Task: estimate the r²SCAN result for a (111)-oriented surface of TaZr2GaO8 in P-1.
Answer: surface energy per unit area 1.05 J/m2

Q: What does r²SCAN give for a (001)-oriented surface of Ir3Rh2Fe3 in P4/mmm?
A: The surface energy per unit area is 2.70 J/m2.

Task: estimate the r²SCAN result for a (113)-oriented surface of Sn4Au3Rb in P4/mmm.
Answer: surface energy per unit area 0.41 J/m2

Task: estimate the PBEsol result for a (11-20)-oriented surface of Al3AgNiPt in P3m1 (7.2 Å thick film).
Answer: surface energy per unit area 1.37 J/m2

Q: What does r²SCAN give for a (010)-oriented surface of WO3 in P2_12_12_1 (a half layer of WO termination above O)?
A: The surface energy per unit area is 0.64 J/m2.

Q: What does r2SCAN+rVV10 give for a (10-17)-oriented surface of ZnY3LiAs4 in R3m?
A: The surface energy per unit area is 0.81 J/m2.

Task: estimate the r2SCAN+rVV10 result for the (201) surface of CsI5 in Cmcm.
Answer: surface energy per unit area 0.13 J/m2

Task: estimate the r²SCAN result for a (11-20)-oriented surface of Sr6ScGaB6O18 in R-3.
Answer: surface energy per unit area 1.03 J/m2

Task: estimate the r2SCAN+rVV10 result for the (0001) surface of InGeSe in R-3m.
Answer: surface energy per unit area 0.13 J/m2

Task: estimate the r²SCAN result for the (10-14) surface of KYbS2 in R-3m (ending in S over KYb).
Answer: surface energy per unit area 0.42 J/m2

Q: What does MACE-MPA-0 (machine-learned potential) give for the (100) surface of Nb8Ir in I4/mmm (9.7 Å film)?
A: The surface energy per unit area is 2.37 J/m2.

Q: What does r²SCAN give for a (100)-oriented surface of VNa3OS3 in Cmc2_1 (Na termination above S)?
A: The surface energy per unit area is 0.26 J/m2.

Q: What does r²SCAN give for a (31-2)-oriented surface of Zr3Sc2C4 in C2/m (Sc termination above Zr3C4)?
A: The surface energy per unit area is 1.53 J/m2.

Q: What does HSEsol give for a (110)-oriented surface of ZrY2As3 in I4/mmm (5.6 Å thick film) (remark: doubtful: it includes the strain energy of another functional's geometry)?
A: The surface energy per unit area is 0.79 J/m2.

Q: What does r²SCAN give for the (112) surface of LaIn2 in Imma?
A: The surface energy per unit area is 0.78 J/m2.

Task: estimate the r2SCAN+rVV10 result for the (103) surface of Zn2TeS in I-42d.
Answer: surface energy per unit area 0.65 J/m2

Q: What does r2SCAN+rVV10 give for a (0001)-oriented surface of PdBa4As2 in R-3m?
A: The surface energy per unit area is 0.43 J/m2.

Q: What does MACE-MPA-0 (machine-learned potential) give for a (100)-oriented surface of GaAuNi2 in Pmma (8.9 Å thick film)?
A: The surface energy per unit area is 1.47 J/m2.

Task: estimate the r²SCAN result for the (100) surface of InNbF6 in Fm-3m (ending in F over InNbF4).
Answer: surface energy per unit area 0.03 J/m2

As measured, Ge (Fd-3m) has a surface energy of 1.06 J/m² ({111} implied).
Q: What does r²SCAN give for the (110) surface of Ge in I-42d?
A: The surface energy per unit area is 0.50 J/m2.

Task: estimate the r²SCAN result for a (0001)-oriented surface of ScCsTe2 in P6_3/mmc.
Answer: surface energy per unit area 0.37 J/m2

Q: What does r2SCAN+SOC give for a (11-20)-oriented surface of VZrHf2N4 in R3m (7.9 Å thick film) (remark: doubtful: it includes the strain energy of another functional's geometry)?
A: The surface energy per unit area is 2.62 J/m2.

Task: estimate the PBEsol result for a (110)-oriented surface of AlIr3Si3 in P4_1.
Answer: surface energy per unit area 2.25 J/m2

Q: What does r2SCAN+rVV10+SOC give for a (100)-oriented surface of W3Ta in Immm (9.5 Å thick film)?
A: The surface energy per unit area is 4.53 J/m2.